{"compound": "Pd4Zr2HfSb4", "space_group": "No. 121", "method": "r²SCAN", "G-modulus [GPa]": 45.9, "Young's modulus E [GPa]": 121, "Poisson's ratio": 0.32, "theoretical density [g/cc]": 8.42, "hydrostatic bulk modulus [GPa]": 112, "universal anisotropic index": 0.19}
{"compound": "RuCu4Zn5", "space_group": "Pmmm", "method": "r²SCAN", "avg. Bader vol. (Ru) [Å³]": 16.4, "avg. Bader vol. (Cu) [Å³]": 12.6, "avg. Bader vol. (Zn) [Å³]": 11.9}
{"compound": "SnGeSiO6", "space_group": "P312", "method": "r²SCAN", "max. EO coefficient r_ij [pm/V]": 0.10, "largest EO figure of merit n³r [pm/V]": 0.79, "max. EO figure of merit n³r/ε_r (ε_r parallel to the field) [pm/V]": 0.07}
{"compound": "Ba2LaAu", "space_group": "P4mm", "method": "r²SCAN", "bulk resistivity times mean free path along the axis where the product is largest [×10⁻¹⁶ Ω m²]": 80.0, "spin polarisation of the current [%]": -19}
{"compound": "Pnma LaYO3 (100) on a Fm-3m Cs2TeCl6 (110) substrate", "method": "r2SCAN+rVV10", "work of separation W_sep [J/m2]": 0.805, "shortest interatomic distance across the interface [Å]": 1.86, "interface dipole barrier [eV]": -0.416}
{"compound": "Sc3SeS", "space_group": "P2/m", "method": "SevenNet-0 (machine-learned potential)", "lowest zone-center optical phonon frequency (negative if imaginary) [cm^-1]": 66.76}
{"compound": "ordered PbSe0.2S0.8", "space_group": "No. 139", "method": "r2SCAN+rVV10 shifted to the HSE06 gap", "ordinary refractive index at 589 nm": 4.68, "real part of the refractive index for E ∥ c at 589 nm": 4.67}
{"compound": "LiCaAs", "space_group": "No. 139", "method": "GGA-PBEsol", "density of electronic states g(E) within roughly 0.2 eV on either side of the Fermi level [states/eV per atom]": 0.192, "Voigt–Reuss–Hill shear modulus [GPa]": 26.81, "aggregate Young's modulus Y (VRH) [GPa]": 66.85, "C11 [GPa]": 88.92, "C12 [GPa]": 33.92, "C13 [GPa]": 13.85}
{"compound": "Ga2PtMg2", "space_group": "No. 12", "method": "r²SCAN", "avg. Bader vol. (Mg) [Å³]": 6.7, "avg. Bader vol. (Pt) [Å³]": 31.0, "avg. Bader vol. (Ga) [Å³]": 23.5}
{"compound": "EuSbO2I", "space_group": "No. 63", "method": "r²SCAN", "total magnetic moment per atom [μ_B/atom]": 1.4}
{"compound": "Ba2GeTe2Se2", "space_group": "P21/m", "system": "Se vacancy", "method": "r2SCAN+rVV10 with HSE06 band edges", "remark": "further charges may be stable", "(2+/0) level relative to the valence band maximum [eV]": 0.30, "(2+/0) level's depth below the conduction band minimum [eV]": 1.26}
{"compound": "MgGaAlTe4", "space_group": "I-4", "method": "r2SCAN + spin-orbit coupling", "S (undoped, τ ∝ 1/DOS, 900 K) [μV/K]": -765}
{"compound": "(010)-oriented NiSi contact on (001)-oriented silicon, with antimony substituted for silicon at the interface", "system": "1.69·10¹⁴ at./cm²", "method": "r²SCAN", "remark": "an idealized interface; this method failed its lab check", "electron SBH [eV]": 0.29, "hole barrier height [eV]": 0.49}
{"compound": "MnCo2Se4", "space_group": "No. 227", "system": "T = 300 K", "method": "r²SCAN", "percentage ratio of third-order to harmonic forces under classical thermal sampling": 17, "percent 4-phonon contribution to τ⁻¹ of heat-carrying phonons": 4, "wave-like tunneling share of κ_L in percent": 2}
{"compound": "wurtzite BP", "space_group": "P63mc", "method": "r²SCAN", "mean on-site force constant Φ_ii of B [N/m]": 316, "mean on-site force constant Φ_ii of P [N/m]": 368}
{"compound": "YFeF6", "space_group": "R-3", "method": "r2SCAN+U", "mean Bader effective charge Q_B of Y [e]": 2.44, "mean Bader effective charge Q_B of Fe [e]": 2.19, "mean Bader effective charge Q_B of F [e]": -0.77}